Simulation summary

r2SCAN+D4 run on rhombohedral Sc₂TeI₂ [R3̄m] finished: total magnetic moment = 0.00 μB/formula unit
r²SCAN run on orthorhombic Gd-Co-Ga compound GdCoGa₂ [Cmcm] (remark: the magnetic order is undecided) finished: total magnetic moment = 7.29 μB/formula unit
r²SCAN run on rhombohedral La₂ScAlO₆ (lanthanum scandium aluminum oxide) [R3̄] finished: total magnetic moment = 0.00 μB/formula unit
r²SCAN run on trigonal Li₃Co₄S₈ (lithium cobalt sulfide) [P3̄m1] finished: total magnetic moment = 0.00 μB/formula unit
r²SCAN run on rhombohedral Fe-Co-Al compound Fe₃Co₂Al₃ [R3m] finished: total magnetic moment = 0.00 μB/formula unit
r²SCAN run on Ti2CrSn4 [Pbcm] finished: total magnetic moment = 0.00 μB/formula unit
r²SCAN run on trigonal AcLa₂Po₃ [P3̄m1] finished: total magnetic moment = 0.00 μB/formula unit
r²SCAN run on trigonal LaNi₄CuH₆ (lanthanum nickel copper hydride) [P3m1] finished: total magnetic moment = 0.00 μB/formula unit
GGA-PBE run on hexagonal Hf-Ir-Sn compound HfIrSn [P6̄2c] finished: total magnetic moment = 0.00 μB/formula unit
HSE06+D3 run on AlSbO3 [R-3] finished: total magnetic moment = 0.00 μB/formula unit
SCAN run on orthorhombic Fe₄La₂AsPN₂ [Amm2] (remark: another spin order may be lower) finished: total magnetic moment = 12.35 μB/formula unit
HSE run on orthorhombic MgNiPtO₄ (magnesium nickel platinum oxide) [Imma] finished: total magnetic moment = 0.00 μB/formula unit
r²SCAN run on hexagonal Cs-Pd-Hg compound CsPd₃Hg₅ [P6/mmm] finished: total magnetic moment = 0.00 μB/formula unit
r²SCAN run on monoclinic Cr₂Te₄O₁₁ [P2₁/c] finished: total magnetic moment = 0.00 μB/formula unit
r2SCAN+rVV10 run on orthorhombic LiSr₂CuN₂ (lithium strontium copper nitride) [Pmmm] finished: total magnetic moment = 0.00 μB/formula unit
r2SCAN+U run on triclinic Li₃CoF₅ (lithium cobalt fluoride) [P1̄] (remark: the magnetic order is undecided) finished: total magnetic moment = 3.00 μB/formula unit
r²SCAN run on D022 VAl3 [I4/mmm] finished: total magnetic moment = 0.00 μB/formula unit
HSE run on BiCuW2O8 [P-1] finished: total magnetic moment = 0.00 μB/formula unit
r²SCAN run on U4Zr5C9 [I4/mmm] (remark: the magnetic order is undecided) finished: total magnetic moment = 2.05 μB/formula unit
r²SCAN run on monoclinic Gd₂OS₂ [P2₁/c] finished: total magnetic moment = 0.00 μB/formula unit
r²SCAN run on full-Heusler VCo₂Si finished: total magnetic moment = 3.0 μB/formula unit
r²SCAN run on Pt7Ag8Sn [R-3m] finished: total magnetic moment = 0.00 μB/formula unit
r2SCAN+U run on triclinic K₂Mo₂O₇ (potassium molybdenum oxide) [P1̄] finished: total magnetic moment = 0.00 μB/formula unit
r2SCAN+U+rVV10 run on Bi2VO5 [I4mm] finished: total magnetic moment = 0.00 μB/formula unit
r2SCAN+rVV10 run on tetragonal RbTcF₅ (rubidium technetium fluoride) [P4/mmm] finished: total magnetic moment = 0.00 μB/formula unit
GGA-PBE run on cubic Zr₃Ni₂₀B₆ (zirconium nickel boride) [Fm3̄m] finished: total magnetic moment = 0.00 μB/formula unit
GGA-PBE run on L12 Zn₃Mn (remark: not the ground state) finished: total magnetic moment = 2.60 μB/formula unit
r²SCAN run on orthorhombic Tm₃Cu₄Ge₄ (thulium copper germanide) [Immm] (remark: 4f moments left out) finished: total magnetic moment = 0.00 μB/formula unit
GGA-PBEsol run on orthorhombic La-Co-Ga compound LaCo₄Ga [Cmmm] (remark: other calculations of this phase find no net moment) finished: total magnetic moment = 3.99 μB/formula unit
r²SCAN run on monoclinic Ir-Rh-Co compound IrRhCo₂ [P2/m] (remark: another spin order may be lower) finished: total magnetic moment = 5.41 μB/formula unit
LDA run on tetragonal CeScSi (cerium scandium silicide) [I4/mmm] finished: total magnetic moment = 0.68 μB/formula unit
r²SCAN run on Ba3Ga2Sn2 [Immm] finished: total magnetic moment = 0.00 μB/formula unit